Simulation summary

PBEsol+U run on kagome-staircase nickel orthovanadate finished: vibrational frequency with the highest IR intensity = 787 cm-1, intensity of the strongest infrared line = 2509 km/mol, sum of infrared (IR) band intensities = 10721 km/mol, highest polar LO phonon frequency = 922 cm-1
r²SCAN+rVV10 and r²SCAN run on SrCu₂F₈ (space group No. 12) finished: vibrational frequency with the highest IR intensity = 670 cm-1, intensity of the strongest infrared line = 673 km/mol, sum of infrared (IR) band intensities = 1895 km/mol, highest polar LO phonon frequency = 727 cm-1
r2SCAN meta-GGA run on Ca₆N₂Se₃ (space group No. 167) finished: vibrational frequency with the highest IR intensity = 339 cm-1, intensity of the strongest infrared line = 2447 km/mol, sum of infrared (IR) band intensities = 7712 km/mol, highest polar LO phonon frequency = 555 cm-1
r2SCAN meta-GGA run on ZrTi₂Pt₄Sb₄ (space group No. 121) finished: vibrational frequency with the highest IR intensity = 223 cm-1, intensity of the strongest infrared line = 679 km/mol, sum of infrared (IR) band intensities = 1910 km/mol, highest polar LO phonon frequency = 265 cm-1
r²SCAN+rVV10 and r²SCAN run on NaLaSe2 (space group R-3m) finished: vibrational frequency with the highest IR intensity = 137 cm-1, intensity of the strongest infrared line = 666 km/mol, sum of infrared (IR) band intensities = 980 km/mol, highest polar LO phonon frequency = 218 cm-1
r²SCAN+rVV10 and r²SCAN run on Sb₂Te₅ (space group No. 12) finished: vibrational frequency with the highest IR intensity = 78 cm-1, intensity of the strongest infrared line = 947 km/mol, sum of infrared (IR) band intensities = 2240 km/mol, highest polar LO phonon frequency = 185 cm-1
r²SCAN+U and HSE06 run on Ag₂FeF₅ (space group No. 71) finished: vibrational frequency with the highest IR intensity = 449 cm-1, intensity of the strongest infrared line = 555 km/mol, sum of infrared (IR) band intensities = 2174 km/mol, highest polar LO phonon frequency = 579 cm-1
r2SCAN meta-GGA run on Na2Te2O5 (space group C2/c) finished: vibrational frequency with the highest IR intensity = 261 cm-1, intensity of the strongest infrared line = 1049 km/mol, sum of infrared (IR) band intensities = 5185 km/mol, highest polar LO phonon frequency = 801 cm-1
r2SCAN meta-GGA run on NaTa3O8 (space group Ibam) finished: vibrational frequency with the highest IR intensity = 544 cm-1, intensity of the strongest infrared line = 2549 km/mol, sum of infrared (IR) band intensities = 16331 km/mol, highest polar LO phonon frequency = 862 cm-1
r2SCAN meta-GGA run on zeta-niobium pentoxide finished: vibrational frequency with the highest IR intensity = 738 cm-1, intensity of the strongest infrared line = 1928 km/mol, sum of infrared (IR) band intensities = 14602 km/mol, highest polar LO phonon frequency = 973 cm-1
r²SCAN and PBEsol+U run on SmCrS₃ (space group No. 62) finished: vibrational frequency with the highest IR intensity = 247 cm-1, intensity of the strongest infrared line = 427 km/mol, sum of infrared (IR) band intensities = 2192 km/mol, highest polar LO phonon frequency = 385 cm-1
r2SCAN meta-GGA run on K₂U₃O₈(TeO₃)₂ (space group No. 2) finished: vibrational frequency with the highest IR intensity = 827 cm-1, intensity of the strongest infrared line = 1888 km/mol, sum of infrared (IR) band intensities = 17178 km/mol, highest polar LO phonon frequency = 907 cm-1